Calculated properties

compound  symmetry  system  method  result
ZnTa2O6  Pbcn  -  DFT-r2SCAN  electronic permittivity by r2SCAN 4.66
ScMn3Si2  P6/mmm  -  DFT-r2SCAN  states at the Fermi level 0.43 per eV per atom
Ba4In3Ge  Pmm2  -  DFT-r2SCAN  field gradient Vzz (Ge) -8.40 ×10²¹ V/m²; field gradient's asymmetry (Ge) 0.91; quadrupole coupling size (Ge) 39.8 MHz; highest NQR line (Ge) 6.18 MHz
Sr2Hf3O8 (31-1)  C2/m  2 O termination above Hf  DFT-r2SCAN  outer atoms move out from slab middle (O) -0.06 Å